Task: estimate the r²SCAN result for Y6MgCo2 (Immm, No. 71).
Answer: mean Bader charge (Y) 0.97 e, mean Bader charge (Mg) -1.18 e and mean Bader charge (Co) -2.33 e

Task: estimate the r2SCAN+rVV10 result for RbAuThTe3 (Cmcm, No. 63).
Answer: mean Bader charge (Rb) 0.80 e, mean Bader charge (Au) -0.42 e, mean Bader charge (Th) 2.05 e and mean Bader charge (Te) -0.81 e

Task: estimate the r²SCAN result for LaY2Au3 (P4/mmm).
Answer: mean Bader charge (La) 1.42 e, mean Bader charge (Y) 1.74 e and mean Bader charge (Au) -1.64 e

Q: What does r²SCAN give for NaGdAs2O7 (C2)?
A: The mean Bader charge (Na) is 0.91 e, the mean Bader charge (Gd) is 2.27 e, the mean Bader charge (As) is 2.87 e and the mean Bader charge (O) is -1.27 e.

Task: estimate the r²SCAN result for Sr2PbTiO6 (P2_1/c, No. 14).
Answer: mean Bader charge (Sr) 1.63 e, mean Bader charge (Pb) 2.14 e, mean Bader charge (Ti) 2.34 e and mean Bader charge (O) -1.29 e

Task: estimate the r²SCAN result for YIrGa4Al (P4/mmm, No. 123).
Answer: mean Bader charge (Y) 1.47 e, mean Bader charge (Ir) -1.46 e, mean Bader charge (Ga) 0.01 e and mean Bader charge (Al) -0.04 e

Q: What does r²SCAN give for Nb6VCu (I4/mmm)?
A: The mean Bader charge (Nb) is 0.12 e, the mean Bader charge (V) is 0.17 e and the mean Bader charge (Cu) is -0.87 e.

Q: What does r²SCAN give for Ca2Au3In4 (Pnma, No. 62)?
A: The mean Bader charge (Ca) is 1.44 e, the mean Bader charge (Au) is -1.31 e and the mean Bader charge (In) is 0.26 e.

Q: What does r²SCAN give for Pt2AgSi4 (R-3m, No. 166)?
A: The mean Bader charge (Pt) is -1.96 e, the mean Bader charge (Ag) is 0.04 e and the mean Bader charge (Si) is 0.97 e.

Task: estimate the r²SCAN result for FeRh6Ir (P4/mmm).
Answer: mean Bader charge (Fe) 0.76 e, mean Bader charge (Rh) -0.10 e and mean Bader charge (Ir) -0.14 e

Task: estimate the r²SCAN result for CaRhSi (P2_1/c, No. 14).
Answer: mean Bader charge (Ca) 1.39 e, mean Bader charge (Rh) -1.35 e and mean Bader charge (Si) -0.03 e

Q: What does r2SCAN+rVV10 give for CrPSe3S (C2/m, No. 12)?
A: The mean Bader charge (Cr) is 1.30 e, the mean Bader charge (P) is 0.71 e, the mean Bader charge (Se) is -0.44 e and the mean Bader charge (S) is -0.69 e.

Task: estimate the r²SCAN result for Sr3LaV3O12 (Cm).
Answer: mean Bader charge (Sr) 1.66 e, mean Bader charge (La) 2.26 e, mean Bader charge (V) 2.23 e and mean Bader charge (O) -1.16 e

Task: estimate the r²SCAN result for CaPd3Cu8 (P3m1, No. 156).
Answer: mean Bader charge (Ca) 1.33 e, mean Bader charge (Pd) -0.33 e and mean Bader charge (Cu) -0.04 e

Task: estimate the r²SCAN result for TiNiPd3 (C2/m).
Answer: mean Bader charge (Ti) 1.52 e, mean Bader charge (Ni) -0.19 e and mean Bader charge (Pd) -0.44 e

Task: estimate the r²SCAN result for PbU2S5 (P2_1/c, No. 14).
Answer: mean Bader charge (Pb) 1.14 e, mean Bader charge (U) 2.14 e and mean Bader charge (S) -1.08 e